First-principles data

Formula, Space group, Functional, Result
LiTiPd2, #225, GGA-PBEsol, volume of the conventional unit cell (Z = 4) 224.9 Å³
Si2GeSn, P3m1, GGA-PBEsol, conventional cell volume (4 atoms) 96.19 Å³
KV5S8, Cm, r²SCAN, unit cell volume (Z = 2) 512.4 Å³
alpha-SnO, #129, PBE+D3(BJ), volume of the conventional unit cell 69.62 Å³; number of formula units Z 2
Be6AsP3, #137, r²SCAN+rVV10, unit-cell volume 541.2 Å³; number of formula units Z 4
TaOS, #65, SevenNet-0 (machine-learned potential), cell volume V 184.5 Å³; number of atoms in the cell 12; volume per atom 15.38 Å³
Ca4AgZn3, #25, r²SCAN, volume of the unit cell 211.1 Å³; number of atoms in the cell 8
Sc4HfTiIr6, #12, HSE, cell volume 393.5 Å³; number of formula units Z 2; volume per atom 16.40 Å³
TiB, #65, r²SCAN, volume of the conventional unit cell 134.2 Å³; number of atoms in the cell 12; volume per atom 11.18 Å³
WRuNi2, #119, r²SCAN, unit-cell volume 100.5 Å³; number of atoms in the cell 8
BiIn3Te6, #11, r²SCAN+rVV10, cell volume (20 atoms) 658.0 Å³; volume per atom 32.90 Å³
ScSb3Se4S2, #6, vdW-DF-cx, unit cell volume (Z = 1) 250.6 Å³